r2SCAN+rVV10 predicts that MgAl2TeSe3 [P1] (at 300 K) has a median mean free path Λ of thermal energy carriers of 90 nm, a median speed of heat-carrying phonons of 2.2 km s⁻¹ and a median lifetime of the phonons responsible for heat conduction of 37 ps. r²SCAN predicts that anticotunnite dilithium sulfide (at a temperature of 300 K) has a median mean free path Λ of thermal energy carriers of 5.0 nm, a median speed of heat-carrying phonons of 3.8 km s⁻¹ and a median lifetime of the phonons responsible for heat conduction of 1.3 ps. r2SCAN+rVV10 gives Cu(O2)F [C222_1, orthorhombic] (at a temperature of 600 K) a median mean free path Λ of thermal energy carriers of 8.8 nm, a median speed of heat-carrying phonons of 3.2 km s⁻¹ and a median lifetime of the phonons responsible for heat conduction of 2.5 ps. r²SCAN gives Ba4ZrN4 [P-1, triclinic] (at a temperature of 300 K) a median mean free path Λ of thermal energy carriers of 5.8 nm, a median speed of heat-carrying phonons of 1.9 km s⁻¹ and a median lifetime of the phonons responsible for heat conduction of 3.5 ps. r²SCAN gives spinel manganese thiochromite [Fd-3m, cubic] (at a temperature of 300 K) a median mean free path Λ of thermal energy carriers of 130 nm, a median speed of heat-carrying phonons of 3.1 km s⁻¹ and a median lifetime of the phonons responsible for heat conduction of 37 ps. r²SCAN gives La2OS2 [Pnma] (at 600 K) a median mean free path Λ of thermal energy carriers of 13 nm, a median speed of heat-carrying phonons of 2.2 km s⁻¹ and a median lifetime of the phonons responsible for heat conduction of 5.7 ps. r²SCAN predicts that RhAsS [P213] (at 600 K) has a median mean free path Λ of thermal energy carriers of 63 nm, a median speed of heat-carrying phonons of 3.4 km s⁻¹ and a median lifetime of the phonons responsible for heat conduction of 16 ps. r²SCAN predicts that PrGaO3 [Pnma] (at 600 K) has a median mean free path Λ of thermal energy carriers of 17 nm, a median speed of heat-carrying phonons of 3.0 km s⁻¹ and a median lifetime of the phonons responsible for heat conduction of 5.4 ps.